DFT results

Pd2Ni2Al (I4/mmm) by SCAN (remark: another spin order may be lower) => net moment 1.37 μB per formula unit
YbLuGa4 (Pmma) by DFT-r2SCAN => total magnetic moment per formula unit 0.00 μB
FeP (I41md) by DFT-PBEsol (remark: another spin order may be lower) => magnetic moment 1.12 μB/formula unit
SrNi7Al8 (R3m) by DFT-r2SCAN => net magnetic moment 0.00 μB per formula unit
YSn2S3Cl (R3m) by r2SCAN+rVV10 => magnetic moment per formula unit 0.00 μB
NiCr3O6 (I41/amd) by r2SCAN+U (remark: the magnetic order is undecided) => magnetic moment per formula unit 6.0 μB
Y16ZnSi11 (P-4) by DFT-r2SCAN => magnetic moment 0.00 μB per formula unit
ZrMnAu4 (C2/m) by DFT (LDA) (remark: another spin order may be lower) => total magnetic moment per formula unit 4.18 μB
Cu2ReCl6 (P-31c) by r2SCAN+rVV10 => total spin moment 0.00 μB per formula unit
ZnGa2SnN4 (Pna21) by DFT-r2SCAN => net moment 0.00 μB per formula unit
PtSeS (P3m1) by DFT-r2SCAN => net moment per formula unit 0.00 μB
MnFe3Co4 (R-3m) by DFT-r2SCAN => total magnetic moment 18.95 μB per formula unit
Mg2CoN2 (C2/m) by DFT-r2SCAN => magnetic moment 0.00 μB/formula unit
Lu16Bi15NbO48 (P1) by DFT-r2SCAN (remark: the magnetic order is undecided) => net magnetic moment 2.00 μB/formula unit
Ba3PH3 (R-3c) by DFT-r2SCAN => net moment 0.00 μB per formula unit
Ni3PdAg (C2/c) by r2SCAN+rVV10 (remark: another spin order may be lower) => net magnetic moment 2.47 μB/formula unit